| Crystal | Symmetry | Functional | Result |
|---|---|---|---|
| Ga3 Mg2 Pd1 | No. 194 | r²SCAN | elastic constant (C11) 133 GPa; elastic constant (C12) 71.5 GPa; elastic constant (C13) 53.7 GPa; elastic constant (C33) 175 GPa; elastic constant (C44) 35.9 GPa |
| Ta2O3(SO3)2 | P21/c | r²SCAN | elastic constant (C44) 53.2 GPa; elastic constant (C55) 58.5 GPa; elastic constant (C66) 34.8 GPa; elastic constant (C15) -1.4 GPa; elastic constant (C25) -1.2 GPa; elastic constant (C35) -2.3 GPa |
| Ni4 Si4 Ti3 | No. 71 | r²SCAN | elastic constant (C11) 326 GPa; elastic constant (C12) 123 GPa; elastic constant (C13) 111 GPa; elastic constant (C22) 320 GPa; elastic constant (C23) 101 GPa; elastic constant (C33) 376 GPa |
| C1 Co2 Ge1 Si1 Y2 | No. 8 | r²SCAN | elastic constant (C44) 108 GPa; elastic constant (C55) 64.0 GPa; elastic constant (C66) 74.2 GPa; elastic constant (C15) 5.3 GPa; elastic constant (C25) 7.1 GPa; elastic constant (C35) -24.6 GPa |
| Ag5 Al2 | No. 12 | r²SCAN | elastic constant (C44) 49.7 GPa; elastic constant (C55) 25.1 GPa; elastic constant (C66) 48.9 GPa; elastic constant (C15) -24.5 GPa; elastic constant (C25) 6.3 GPa; elastic constant (C35) 16.8 GPa |
| beta-Cd$_{3}$TeO$_{6}$ | - | r²SCAN | elastic constant (C11) 190 GPa; elastic constant (C12) 92.7 GPa; elastic constant (C13) 98.4 GPa; elastic constant (C33) 172 GPa; elastic constant (C44) 40.8 GPa; elastic constant (C14) -2.3 GPa |
| Pb(OH)Cl | C2/m | r2SCAN+rVV10 | elastic constant (C46) -1.0 GPa |
| Ba1 Mg1 O5 Y2 | No. 71 | r²SCAN | elastic constant (C11) 270 GPa; elastic constant (C12) 45.8 GPa; elastic constant (C13) 106 GPa; elastic constant (C22) 289 GPa; elastic constant (C23) 63.4 GPa; elastic constant (C33) 247 GPa |
| C$_{16}$H$_{22}$O$_{2}$ | No. 2 | r2SCAN+rVV10 | elastic constant (C45) -3.5 GPa; elastic constant (C46) -3.2 GPa; elastic constant (C56) 0.9 GPa |
| Ca6 N2 Se3 | No. 167 | r²SCAN | elastic constant (C11) 109 GPa; elastic constant (C12) 32.1 GPa; elastic constant (C13) 20.5 GPa; elastic constant (C33) 147 GPa; elastic constant (C44) 34.9 GPa; elastic constant (C14) 3.9 GPa |
| Ca2 Ge3 O8 | No. 12 | r²SCAN | elastic constant (C11) 228 GPa; elastic constant (C12) 65.2 GPa; elastic constant (C13) 99.4 GPa; elastic constant (C22) 264 GPa; elastic constant (C23) 136 GPa; elastic constant (C33) 263 GPa |
| C$_{12}$H$_{8}$N$_{2}$O$_{5}$ | No. 15 | r2SCAN+rVV10 | elastic constant (C44) 5.2 GPa; elastic constant (C55) 6.4 GPa; elastic constant (C66) 4.6 GPa; elastic constant (C15) 2.4 GPa; elastic constant (C25) -1.5 GPa; elastic constant (C35) 6.0 GPa |
| rosenhahnite (Ca$_{3}$Si$_{3}$O$_{8}$(OH)$_{2}$) | - | r²SCAN | elastic constant (C45) 0.6 GPa; elastic constant (C46) 7.1 GPa; elastic constant (C56) -1.6 GPa |
| Ge1 P2 Se6 | No. 146 | r2SCAN+rVV10 | elastic constant (C11) 78.7 GPa; elastic constant (C12) 20.2 GPa; elastic constant (C13) 1.9 GPa; elastic constant (C33) 32.9 GPa; elastic constant (C44) 6.8 GPa; elastic constant (C14) -0.7 GPa |
| C22H18CuLu2N2O18 | P-1 | r2SCAN+rVV10 | elastic constant (C24) 1.7 GPa; elastic constant (C25) 3.1 GPa; elastic constant (C26) -0.1 GPa; elastic constant (C34) 0.3 GPa; elastic constant (C35) 7.8 GPa; elastic constant (C36) 4.2 GPa |
| C1 Sb2 Sc2 Ti2 | No. 139 | r²SCAN | elastic constant (C11) 177 GPa; elastic constant (C12) 48.2 GPa; elastic constant (C13) 43.3 GPa; elastic constant (C33) 224 GPa; elastic constant (C44) 36.9 GPa; elastic constant (C66) 61.0 GPa |
| Au1 Ge4 Ni3 Y2 | No. 115 | r²SCAN | elastic constant (C11) 205 GPa; elastic constant (C12) 67.0 GPa; elastic constant (C13) 106 GPa; elastic constant (C33) 199 GPa; elastic constant (C44) 60.1 GPa; elastic constant (C66) 37.1 GPa |
| Au3 Nb1 Se4 | No. 215 | r2SCAN+rVV10 | elastic constant (C11) 71.3 GPa; elastic constant (C12) 18.2 GPa; elastic constant (C44) 13.2 GPa |
| C$_{9}$H$_{7}$ClF$_{3}$NO$_{4}$S | No. 2 | r2SCAN+rVV10 | elastic constant (C45) 1.2 GPa; elastic constant (C46) -0.9 GPa; elastic constant (C56) 4.1 GPa |
| Ba1 Ga1 S4 Sb1 | No. 11 | r2SCAN+rVV10 | elastic constant (C44) 11.7 GPa; elastic constant (C55) 18.8 GPa; elastic constant (C66) 9.7 GPa; elastic constant (C15) -4.3 GPa; elastic constant (C25) 2.1 GPa; elastic constant (C35) 13.2 GPa |
| NiSe3O9 | Cc | r2SCAN+U | elastic constant (C44) 20.6 GPa; elastic constant (C55) 27.9 GPa; elastic constant (C66) 22.0 GPa; elastic constant (C15) -1.0 GPa; elastic constant (C25) 4.6 GPa; elastic constant (C35) 7.7 GPa |
| Sr2GaGeAs | P21/m | r2SCAN+rVV10 | elastic constant (C44) 23.1 GPa; elastic constant (C55) 12.9 GPa; elastic constant (C66) 22.1 GPa; elastic constant (C15) 4.9 GPa; elastic constant (C25) -0.8 GPa; elastic constant (C35) 2.2 GPa |
| SnV4O12 | C2 | r²SCAN | elastic constant (C11) 85.4 GPa; elastic constant (C12) 40.8 GPa; elastic constant (C13) 21.8 GPa; elastic constant (C22) 60.2 GPa; elastic constant (C23) 23.0 GPa; elastic constant (C33) 92.6 GPa |
| F8 Mn3 O1 | No. 9 | r2SCAN+U | elastic constant (C44) 54.0 GPa; elastic constant (C55) 53.2 GPa; elastic constant (C66) 39.4 GPa; elastic constant (C15) -21.1 GPa; elastic constant (C25) 19.0 GPa; elastic constant (C35) 5.2 GPa |